Simulation summary

Compound, Space group, System, Functional, Result, expt.
Ca2Rh3Ge, "R-3m, No. 166", -, r2SCAN meta-GGA, electric field gradient (EFG) Vzz at calcium nuclei 0.01 ×10²¹ V/m²; electric field gradient (EFG) Vzz at rhodium nuclei -8.13 ×10²¹ V/m²; Rh-site field-gradient asymmetry parameter 0.33; electric field gradient (EFG) Vzz at germanium nuclei -8.44 ×10²¹ V/m²; Ge-site field-gradient asymmetry parameter 0.00; absolute value of eQV_zz/h at the germanium nucleus 40.0 MHz, -
FrCl5, C2/m, -, r²SCAN+rVV10, avg. Bader vol. (Fr) 42.7 Å³; avg. Bader vol. (Cl) 28.4 Å³, -
zinc-blende ZnSe, -, under +1.12% shear between [110] and [001], GGA-PBEsol, wavenumber of the lowest-lying optical phonon at the Brillouin zone centre (negative if imaginary) 208.8 cm-1; direction-averaged lattice contribution to the thermal conductivity at 300 K 19.46 W m-1 K-1; average lattice thermal conductivity of the isotopically pure crystal at 300 K 20.48 W m-1 K-1, "unstrained ZnSe (cubic, F-43m): thermal conductivity = 18 W/(m K) (single crystal)"
NiTeF2, "P2/c, No. 13", "(100) surface, F-terminated, with Ni beneath", r²SCAN+rVV10, work function Φ 5.3 eV, -
Ga3AlPAs3, "P3m1, No. 156", -, PET-OMat-S+D3(BJ) (machine-learned potential), wavenumber of the lowest-lying optical phonon at the Brillouin zone centre (negative if imaginary) 46.32 cm-1, -
hexagonal ZrNi3(10-10)/cubic BaZrO3(100) junction, -, -, r²SCAN+rVV10, closest atomic contact across the interface 2.03 Å; interface dipole potential step ΔV 1.13 eV, -
COS, "R3m, No. 160", -, HSE06+D3, wavenumber of the lowest-lying optical phonon at the Brillouin zone centre (negative if imaginary) 88.83 cm-1, -
SrN2I2, C2/m, -, r²SCAN+rVV10, "a-axis hole effective mass 1.6 m0; b-axis hole mass mh,b 2.2 m0", -
Ba2GaZrSe5, "Cmc2_1, No. 36", -, r²SCAN+rVV10, NN Ga–Se separation 2.37 Å; NN Zr–Se separation 2.59 Å; NN Ba–Se separation 3.23 Å, -
Cr2B3, Cmcm, -, r2SCAN meta-GGA, real part ε1 of the complex permittivity for 633 nm light -0.31; imaginary part of the dielectric constant at a wavelength of 633 nm 23, -
Mg4PtZn2, "R-3m, No. 166", -, r2SCAN meta-GGA, unscreened Drude plasma energy 5.66 eV; lowest of the three principal unscreened plasma energies 4.73 eV; energy of the lowest plasmon mode 12.24 eV; −ε′/ε″ (633 nm) 0.75; solar absorptivity of the opaque material 27 %; luminous transmittance of a 10 nm thick film 20 %, -
La3Zn4Sn4, Immm, -, r2SCAN meta-GGA, NN Zn–Sn separation 2.57 Å; NN La–Sn separation 3.40 Å; NN La–Zn separation 3.42 Å, -